Within r²SCAN, tetragonal C7 Pa3 Y2 (I4/mmm) is found to have a unit-cell volume (Z = 2) of 366.0 Å³.
Within r²SCAN+rVV10, orthorhombic Au2 Ba1 S4 Sn1 (C2221) is found to have a unit-cell volume of 807.7 Å³ and a number of formula units Z of 4.
Cs3SbS4 (P-421c) was studied in r²SCAN, where its unit-cell volume (Z = 2) equals 611.2 Å³.
Ruddlesden–Popper Ba3Zr2O7 was studied in r²SCAN, where its unit-cell volume (24 atoms) equals 386.2 Å³.